Computed values

With DFT (r2SCAN), we obtain for Ti2Rh2Co2ZnAl in Imma a conventional cell volume (32 atoms) of 414.3 Å³.

Calculations on Pd<sub>2</sub>RuMg<sub>3</sub>Ge<sub>3</sub> in No. 189 with SOGGA yield a cell volume (Z = 1) of 141.3 Å³.

With r²SCAN+D3(BJ), we obtain for NbPtSe3Te in Cm a unit-cell volume of 280.4 Å³ and a number of atoms in the cell of 12.

Calculations on HgPtVLi in No. 216 with PET-OMat-S+D3(BJ) (machine-learned potential) yield a volume of the conventional unit cell (Z = 4) of 237.1 Å³.

Calculations on CdIn2SiO6 in R3 with MACE-MPA-0+D3(BJ) (machine-learned potential) yield a volume of the conventional unit cell (hexagonal axes, 30 atoms) of 347.9 Å³.

With DFT (r2SCAN), we obtain for WNb<sub>5</sub>Ba<sub>4</sub>CsO<sub>20</sub> in No. 47 a volume of the unit cell (Z = 1) of 516.8 Å³.

Calculations on Li4(C6H4BO3)(C6H4O3N)3·4H2O in P1 with r²SCAN+D4 yield a volume of the conventional unit cell of 668.9 Å³ and a number of formula units Z of 1.

Calculations on Au in R-3m with EAM (force field) yield a unit-cell volume (hexagonal axes, 9 atoms) of 151.6 Å³.

Calculations on Ga<sub>3</sub>P<sub>2</sub>As in No. 156 with PET-OMat-S+D3(BJ) (machine-learned potential) yield a unit cell volume of 126.4 Å³ and a number of formula units Z of 1.

Calculations on Zr<sub>2</sub>Sc<sub>2</sub>Se<sub>3</sub>S<sub>3</sub> in No. 6 with DFT-PBEsol yield a volume of the unit cell of 221.2 Å³ and a number of formula units Z of 1.

With DFT-PBEsol, we obtain for ZnCoO<sub>3</sub> in No. 148 a volume of the conventional unit cell (hexagonal axes) of 279.2 Å³ and a number of atoms in the cell of 30.

With PET-OMat-S (machine-learned potential), we obtain for ZnAg<sub>3</sub> in No. 221 a unit cell volume (4 atoms) of 68.19 Å³.